Computed values

Compound, Space group, System, Theory, Remark, Result
CrMnFe2N, "P4/mmm, tetragonal", -, r²SCAN+SOC, -, "orbital moments (spins along a, N) 0.001 μB"
TlCu3O4, Fm-3m, -, r²SCAN+U, -, "gain of the lowest order found, collinear or not, over the try's own 0.0 meV per magnetic atom; gain of a non-collinear order with the crystal held 0.0 meV per magnetic atom; gain of a non-collinear order over the lowest collinear one 0.0 meV per magnetic atom; gain of a non-coplanar order over the lowest flat or collinear one 0.0 meV per magnetic atom; lead of the lowest order, collinear or not, over parallel spins 67 meV per magnetic atom; magnetisation with spins free to turn 0.00 T"
SrSi7N10, "Pc, monoclinic", -, r²SCAN, -, gap slope with pressure 30.4 meV/GPa; calculated gap slope with log volume -4.97 eV; calculated least direct gap slope with log volume -6.94 eV; hydrostatic bulk modulus 164 GPa
Dy5S7(0 0 1) surface, "C2/m, monoclinic", S termination above Dy, r²SCAN, -, mean surface energy 0.67 J/m²; mean tensile surface stress averaged over directions -0.8 N/m
Mn2FeGa, F-43m, -, mBEEF, -, density of states within about 0.2 eV of the Fermi level 0.669 states/eV per atom; mean Fermi velocity 2.335 10⁵ m/s; spin polarisation near the Fermi level 29.44 %; largest spin moment on one atom 3.400 μB
ordered InSe0.5S0.5, "P4/nmm, tetragonal", "m/n superlattice, m = 4, n = 4", r²SCAN, -, calculated band gap 0.00 eV
double perovskite Ca2ScSbO6, -, -, r²SCAN, -, "rms displacement at 298 K (Sb, a) 0.051 Å; rms displacement at 298 K (Sb, b) 0.050 Å; rms displacement at 298 K (Sb, c) 0.050 Å; rms displacement at 298 K (O, a) 0.078 Å; rms displacement at 298 K (O, b) 0.079 Å; rms displacement at 298 K (O, c) 0.080 Å"
Zr4AuAs, "P4/mcc, tetragonal", -, r²SCAN, -, volume 20.5 Å³/atom
C8H8BrNOTe, "C2/c, monoclinic", -, r²SCAN+rVV10, -, calculated band gap 1.46 eV
BaBiSbO6, "P-31c, trigonal", Ba-site K, r²SCAN with HSE06 band edges, further charges may be stable, transition level above valence band (0/-1) 1.07 eV; transition level below conduction band (0/-1) 2.29 eV
BaPb3-type yttrium trialuminide, -, -, r²SCAN, -, plasma frequency 4.14 eV; rms Fermi velocity 6.41 ×10⁵ m/s; resistivity times mean free path 19.4 ×10⁻¹⁶ Ω m²; lowest plasma frequency 4.05 eV; highest plasma frequency 4.32 eV; resistivity times mean free path along best axis 18.6 ×10⁻¹⁶ Ω m²
SrAuSn3, "I4mm, tetragonal", -, r²SCAN, -, bulk modulus 57 GPa
Sc3Co2Ga, "P4/mmm, tetragonal", "AFM, alternating (100) planes", r²SCAN, doubtful: it includes the strain energy of another functional's geometry, energy relative to the ferromagnetic start 82.69 meV per Co atom
vanadium(IV) carbonate (V(CO3)2), "P21/c, monoclinic", -, r²SCAN+U, -, elastic constant (C11) 146 GPa; elastic constant (C12) 16.4 GPa; elastic constant (C13) 9.0 GPa; elastic constant (C22) 18.8 GPa; elastic constant (C23) 32.1 GPa; elastic constant (C33) 146 GPa
diamond-cubic silicon, -, "interstitial Ta diffusion, q = 0, unpaired electrons: 1", r²SCAN, "If the spin changes on the way, to 3 unpaired electrons, the barrier in r2SCAN could be as low as 2.43 eV; If the spin changes on the way, to 3 unpaired electrons, the barrier in HSE06 could be as low as 2.36 eV", migration barrier (in all three dimensions) 2.57 eV
ZnInAlS4, "I-4, tetragonal", -, r²SCAN+rVV10, -, shear modulus 25 GPa; Young's modulus 64 GPa